Computed values

With r2SCAN, we obtain for tetragonal Bi₂BrO₄Tm (P4/mmm) a rms displacement at 298 K (Tm, c) of 0.087 Å, a rms displacement at 298 K (Tm, perpendicular to c) of 0.070 Å, a rms displacement at 298 K (Bi, c) of 0.076 Å, a rms displacement at 298 K (Bi, perpendicular to c) of 0.072 Å, a rms displacement at 298 K (O, c) of 0.094 Å and a rms displacement at 298 K (O, perpendicular to c) of 0.079 Å. Calculations on tetragonal BCuHgSe₄Zn (I4̄) with r2SCAN yield a formation energy of -0.36 eV per atom. With r2SCAN, we obtain for tetragonal ordered Sr₀.₅Ca₀.₅O (P4/mmm) a bulk modulus of 103 GPa. With r2SCAN, we obtain for Ca2AgAl6 (C2/m) a states at the Fermi level of 0.33 per eV per atom.